We ran rVV10 on fluorite-type Ga2Pt (Fm-3m, no. 225) and found that its unit cell volume (Z = 4) is 225.6 Å³.
We ran DFT (r2SCAN) on CoNb11As4Te12 (Pm) and found that its cell volume is 682.6 Å³, its number of atoms in the cell is 28 and its volume per atom is 24.38 Å³.
When omega-phase titanium is calculated with DFT (PBEsol), the unit cell volume (3 atoms) is 49.37 Å³.
When Y2PtP2S (Pm) is calculated with r2SCAN+rVV10, the volume of the conventional unit cell (12 atoms) is 234.5 Å³.
We ran DFT (r2SCAN) on Mn3CoRh2As3 (Amm2) and found that its volume of the unit cell (Z = 2) is 260.1 Å³.
When Cs4Rb2C32Te9 (Pmm2) is calculated with r2SCAN+rVV10, the conventional cell volume is 990.8 Å³ and the number of formula units Z is 1.
When HfTiReAl (F-43m) is calculated with DFT (r2SCAN), the volume of the unit cell (Z = 4) is 268.0 Å³.
When O8SiSn3 (R-3, no. 148) is calculated with DFT (PBE), the unit-cell volume (hexagonal axes) is 375.8 Å³ and the number of formula units Z is 3.
When lithium calcium copper nitride (LiCa2CuN2) (P42/mnm, no. 136) is calculated with r2SCAN+rVV10, the unit cell volume (Z = 2) is 180.8 Å³.
We ran SevenNet-0 (machine-learned potential) on scandium oxide (Sc3O) (P63/mcm, no. 193) and found that its volume of the unit cell is 141.3 Å³, its number of atoms in the cell is 8 and its volume per atom is 17.66 Å³.
We ran PBE+U on barium copper manganese fluoride (BaCuMnF7) (C2/c, no. 15) and found that its unit cell volume (Z = 4) is 576.4 Å³ and its volume per atom is 14.41 Å³.
When La4Y4Sc intermetallic (I4/mmm, no. 139) is calculated with PET-MAD-S 1.6 (machine-learned potential), the volume of the conventional unit cell is 614.1 Å³, the number of formula units Z is 2 and the volume per atom is 34.12 Å³.